Simulation summary

formula, space group, functional, remark, result
trigonal ZrHfSe2Te2, P-3m1, optB88-vdW, -, cell volume 168.7 Å³; number of formula units Z 1
monoclinic BiIn4As2Sb, C2, MACE-MPA-0 (machine-learned potential), -, cell volume 1626 Å³; number of formula units Z 6; volume per atom 33.86 Å³
TiV7C8, Fm-3m, r²SCAN, -, cell volume 578.6 Å³; number of atoms in the cell 64; volume per atom 9.040 Å³
cubic Ni3S4, Fd-3m, vdW-DF3-opt2, -, cell volume 830.5 Å³; number of atoms in the cell 56
rhombohedral AlInZn3O6, R3m, SevenNet-0 (machine-learned potential), -, "cell volume (hexagonal axes, 33 atoms) 395.0 Å³"
triclinic Sn4CuPb11Te16, P1, HSEsol, -, cell volume (32 atoms) 1041 Å³
hexagonal NiPdLa2Sb2, P-6m2, r²SCAN, -, cell volume 148.4 Å³; number of formula units Z 1; volume per atom 24.74 Å³
tetragonal AgScSi2, P4/nmm, PET-OMat-S (machine-learned potential), -, cell volume 136.4 Å³; number of atoms in the cell 8
Mg3CdO4, Pmm2, GGA-PBEsol, -, cell volume (8 atoms) 98.15 Å³
monoclinic CuIn4O7, C2/m, r²SCAN+rVV10, -, cell volume 321.0 Å³; number of atoms in the cell 24
ThCr2Si2-type BaCo2As2, I4/mmm, r²SCAN, -, cell volume 196.7 Å³; number of formula units Z 2
cubic NbN, Fm-3m, GGA-PBE, -, cell volume (Z = 4) 86.28 Å³; volume per atom 10.79 Å³
anatase-type SnO2, -, GGA-PBE, -, cell volume 169.6 Å³; number of formula units Z 4; volume per atom 14.13 Å³
orthorhombic AgLaOS, Cmme, MS0, -, cell volume (16 atoms) 314.4 Å³; volume per atom 19.65 Å³
tetragonal AgZrHf, I4mm, DFT-LDA, -, cell volume (Z = 2) 117.9 Å³; volume per atom 19.65 Å³
Mg3TaTi2Os6, Cmmm, PET-MAD-S 1.6 (machine-learned potential), -, cell volume (24 atoms) 362.9 Å³; volume per atom 15.12 Å³
orthorhombic Sc3BO6, Pnma, r²SCANh, -, cell volume 431.2 Å³; number of formula units Z 4
rhombohedral SnPb4STe4, R-3m, r²SCAN, -, "cell volume (hexagonal axes, Z = 3) 977.0 Å³; volume per atom 32.57 Å³"
tetragonal Al2FeLaO6, I-42m, r²SCAN, not the ground state, cell volume 201.2 Å³; number of formula units Z 2
Pb2STe, P4/mmm, rSCAN, -, cell volume (4 atoms) 123.7 Å³; volume per atom 30.93 Å³
theta-Ga2Cu, -, r²SCAN, -, cell volume (Z = 1) 45.54 Å³
monoclinic Sn4Se3S, Pm, r²SCAN+rVV10, -, cell volume 212.4 Å³; number of formula units Z 1
BaSrNH, R3m, r²SCAN+rVV10, -, "cell volume (hexagonal axes, 12 atoms) 256.9 Å³"
monoclinic B2O3, C2, GGA-PBE, -, cell volume 1144 Å³; number of atoms in the cell 40
Sr3ZnGa, Cmcm, r²SCAN+rVV10, -, cell volume 669.8 Å³; number of atoms in the cell 20
monoclinic C6H9N3Se2, P2_1, rVV10, -, cell volume 518.0 Å³; number of formula units Z 2
cubic PdMoTi2, Fm-3m, BEEF-vdW, -, cell volume 251.2 Å³; number of formula units Z 4; volume per atom 15.70 Å³
tetragonal Ni5Ag2, I4/mmm, r²SCAN, doubtful, cell volume (Z = 2) 174.3 Å³
orthorhombic B4N3P, Amm2, DFT-LDA, -, cell volume 114.3 Å³; number of formula units Z 2
monoclinic PtPb2S6, C2/m, r²SCAN+rVV10, -, cell volume (Z = 2) 398.4 Å³
monoclinic SnCu2Te3, Cm, PET-MAD-S 1.6 (machine-learned potential), -, cell volume (12 atoms) 344.9 Å³
L12 Pd3Ti, -, AM05, -, cell volume 57.60 Å³; number of formula units Z 1